Simulation summary

Cu3Sb with Ni on 7 of 18 Cu sites was studied in r2SCAN meta-GGA, where its excess volume relative to the pure elements equals -16.3 %, its formation enthalpy equals 0.00570 eV/atom and its formation energy relative to competing phases equals 0.13 eV/atom.
Within r2SCAN meta-GGA, SrCa<sub>8</sub>Rh<sub>2</sub> in C2/m is found to have a hull distance of 96 meV atom⁻¹, an atomization energy per atom of 2.80 eV atom⁻¹, a density of states at the Fermi level of 0.72 per eV per atom, a band value of the electronic specific heat coefficient of 18.7 mJ/(mol K²) and a density of 2.53 g/cm^3.
Zr<sub>6</sub>Ti<sub>4</sub>Al<sub>3</sub>Sb<sub>3</sub> in P-62m was studied in r2SCAN meta-GGA, where its hull distance equals 0.0 meV atom⁻¹, its atomization energy per atom equals 5.09 eV atom⁻¹, its density of states at the Fermi level equals 0.52 per eV per atom, its band value of the electronic specific heat coefficient equals 19.7 mJ/(mol K²), its density equals 6.19 g/cm^3 and its formation energy with SOC equals -0.638 eV atom⁻¹.
Within r2SCAN meta-GGA, YScHf<sub>2</sub>As<sub>4</sub> in P2/m is found to have a hull distance of 26 meV atom⁻¹, an atomization energy per atom of 5.45 eV atom⁻¹, a density of states at the Fermi level of 0.40 per eV per atom, a band value of the electronic specific heat coefficient of 7.52 mJ/(mol K²), a density of 7.82 g/cm^3 and a formation energy with SOC of -1.406 eV atom⁻¹.
Within r2SCAN meta-GGA, NbO2 in C2 is found to have a hull distance of 102 meV atom⁻¹, an atomization energy per atom of 6.73 eV atom⁻¹, a density of states at the Fermi level of 0.12 per eV per atom, a band value of the electronic specific heat coefficient of 0.84 mJ/(mol K²) and a density of 5.36 g/cm^3. When NbO2 (tetragonal, I41/a) is measured, the cohesive energy is 6.9272 eV per atom (0 K) and the density is 5.9 g/cm³ (theoretical density).
Sc<sub>8</sub>Ti<sub>10</sub>N<sub>21</sub> in Cm was studied in r2SCAN+DMFT at 600 K with a fixed double counting, where its magnetic-ion PDOS normalized to the total DOS at the poorer DMFT gap edge (0 when the gap is absent or determined by a wide band) equals 0.00 % and its electronic heat capacity coefficient by DMFT equals 8 mJ/(mol K²).
TiMo<sub>4</sub>Ga<sub>2</sub> in Pmm2 was studied in PET-MAD, harmonic, at constant volume, on a structure that the potential relaxed and DFT didn't, where its lattice specific heat C<sub>v</sub> at 298 K (harmonic phonons, ML potential) equals 162.4 J/(mol K).
Within r2SCAN meta-GGA, Cu<sub>7</sub>Ge in Fm-3m is found to have a vibrational entropy S<sub>vib</sub> at T = 50 K of 21.6 J/(mol K), a vibrational entropy S<sub>vib</sub> at T = 100 K of 85.6 J/(mol K), a vibrational entropy S<sub>vib</sub> at T = 200 K of 195.2 J/(mol K), a vibrational entropy S<sub>vib</sub> at T = 298 K of 268.8 J/(mol K), a vibrational entropy S<sub>vib</sub> at T = 600 K of 404.8 J/(mol K) and a vibrational entropy S<sub>vib</sub> at T = 1000 K of 505.6 J/(mol K).